First-principles data

Within HSE06 with spin–orbit coupling, AlSb/Hg0.0625Mg0.9375Se0.8125Te0.1875 on InAs(110) is found to have a hole barrier from AlSb into Hg0.0625Mg0.9375Se0.8125Te0.1875 of 1.762 eV, a calculated Eg(AlSb) of 1.362 eV and a calculated Eg(Hg0.0625Mg0.9375Se0.8125Te0.1875) of 2.656 eV.

β-Al0.5In0.5GaO3/β-Al0.5In0.25Ga1.25O3 on β-Ga2O3(001) was studied in a dielectric-dependent hybrid with spin–orbit coupling (remark: this method failed a lab check: barrier for holes), where its hole barrier from β-Al0.5In0.5GaO3 into β-Al0.5In0.25Ga1.25O3 equals 0.138 eV.

the junction between GaSb and Hg0.4375Zn0.1875Mg0.375Se, coherently strained to (110)-oriented GaSb was studied in HSE06 with spin–orbit coupling, where its hole barrier from GaSb into Hg0.4375Zn0.1875Mg0.375Se equals 1.45 eV, its calculated Eg(GaSb) equals 0.593 eV and its calculated Eg(Hg0.4375Zn0.1875Mg0.375Se) equals 1.18 eV.

the junction between In0.25Ga0.75As0.8125P0.1875 and InxAl1−xP (x = 0.4375), coherently strained to (001)-oriented GaAs was studied in HSE06 with spin–orbit coupling, where its hole barrier from In0.25Ga0.75As0.8125P0.1875 into In0.4375Al0.5625P equals 0.790 eV and its calculated Eg(In0.25Ga0.75As0.8125P0.1875) equals 1.17 eV.

Within HSE06 with spin–orbit coupling, the junction between In0.4375Al0.5Ga0.0625P and GaAs, coherently strained to (001)-oriented GaAs is found to have a hole barrier from In0.4375Al0.5Ga0.0625P into GaAs of -0.774 eV, a calculated Eg(In0.4375Al0.5Ga0.0625P) of 2.164 eV and a calculated Eg(GaAs) of 1.304 eV.

Within HSE06 with spin–orbit coupling, the junction between Mg0.0625Cd0.0625Zn0.875O and ZnO, coherently strained to (10−10)-oriented GaN (remark: this method failed a lab check: barrier for holes) is found to have a hole barrier from Mg0.0625Cd0.0625Zn0.875O into ZnO of -0.033 eV.

Within a dielectric-dependent hybrid with spin–orbit coupling, the junction between Sr0.5Ca0.5Hf0.5Sn0.5O3 and CaSnO3, coherently strained to (001)-oriented Sr0.5Ca0.5Hf0.5Sn0.5O3 is found to have a hole barrier from Sr0.5Ca0.5Hf0.5Sn0.5O3 into CaSnO3 of 0.020 eV, a calculated Eg(Sr0.5Ca0.5Hf0.5Sn0.5O3) of 6.787 eV and a calculated Eg(CaSnO3) of 4.690 eV.

Within HSE06 with spin–orbit coupling, the junction between InxAl1−xP (x = 0.5625) and Ge, coherently strained to (110)-oriented Ge is found to have a hole barrier from In0.5625Al0.4375P into Ge of -1.249 eV, a calculated Eg(In0.5625Al0.4375P) of 2.101 eV and a calculated Eg(Ge) of 0.716 eV.

the junction between β-AlGaO3 and β-(AlxGa1−x)2O3 (x = 0.375), coherently strained to (010)-oriented β-Ga2O3 was studied in a dielectric-dependent hybrid with spin–orbit coupling (remark: this method failed a lab check: barrier for holes), where its hole barrier from β-AlGaO3 into β-Al0.75Ga1.25O3 equals -0.0168 eV.

Within HSE06 with spin–orbit coupling, Al0.375Ga0.625As0.5P0.5/Ge on Ge(110) is found to have a hole barrier from Al0.375Ga0.625As0.5P0.5 into Ge of -1.001 eV, a calculated Eg(Al0.375Ga0.625As0.5P0.5) of 1.969 eV and a calculated Eg(Ge) of 0.716 eV.

LaAl0.5Sc0.5O3/NaNbO3 on NaNbO3(001) was studied in a dielectric-dependent hybrid with spin–orbit coupling, where its hole barrier from LaAl0.5Sc0.5O3 into NaNbO3 equals -0.003 eV, its calculated Eg(LaAl0.5Sc0.5O3) equals 6.532 eV and its calculated Eg(NaNbO3) equals 3.531 eV.

Within a dielectric-dependent hybrid with spin–orbit coupling, the junction between YScxLu1−xO3 (x = 0.25) and CaSnxTi1−xO3 (x = 0.75), coherently strained to (001)-oriented NdScO3 is found to have a hole barrier from YSc0.25Lu0.75O3 into CaSn0.75Ti0.25O3 of 0.930 eV, a calculated Eg(YSc0.25Lu0.75O3) of 6.438 eV and a calculated Eg(CaSn0.75Ti0.25O3) of 5.192 eV.

Within HSE06 with spin–orbit coupling, the junction between GaN and In0.0625Al0.6875Ga0.25N, coherently strained to (0001)-oriented GaN (remark: this method failed a lab check: barrier for holes) is found to have a hole barrier from GaN into In0.0625Al0.6875Ga0.25N of 0.380 eV.

GaSb/In0.4375Al0.375Ga0.1875As0.4375Sb0.5625 on GaSb(001) was studied in HSE06 with spin–orbit coupling, where its hole barrier from GaSb into In0.4375Al0.375Ga0.1875As0.4375Sb0.5625 equals 0.359 eV, its calculated Eg(GaSb) equals 0.589 eV and its calculated Eg(In0.4375Al0.375Ga0.1875As0.4375Sb0.5625) equals 0.811 eV.

the junction between KNbO3 and AgTaO3, coherently strained to (001)-oriented AgTaO3 was studied in a dielectric-dependent hybrid with spin–orbit coupling, where its hole barrier from KNbO3 into AgTaO3 equals -0.496 eV, its calculated Eg(KNbO3) equals 2.96 eV and its calculated Eg(AgTaO3) equals 3.32 eV.

the junction between β-Ga2O3 and β-AlGaO3, coherently strained to (010)-oriented β-Al0.5Ga1.5O3 was studied in a dielectric-dependent hybrid with spin–orbit coupling (remark: this method failed a lab check: barrier for holes), where its hole barrier from β-Ga2O3 into β-AlGaO3 equals 0.000 eV.

SrZr0.25Ti0.75O3/AgSbO3 on SrTiO3(001) was studied in a dielectric-dependent hybrid with spin–orbit coupling, where its hole barrier from SrZr0.25Ti0.75O3 into AgSbO3 equals -0.504 eV, its calculated Eg(SrZr0.25Ti0.75O3) equals 3.737 eV and its calculated Eg(AgSbO3) equals 0.999 eV.

the junction between AlxGa1−xN (x = 0.1875) and InxAl1−xN (x = 0.125), coherently strained to (10−10)-oriented Al0.1875Ga0.8125N was studied in HSE06 with spin–orbit coupling (remark: this method failed a lab check: barrier for holes), where its hole barrier from Al0.1875Ga0.8125N into In0.125Al0.875N equals 0.314 eV.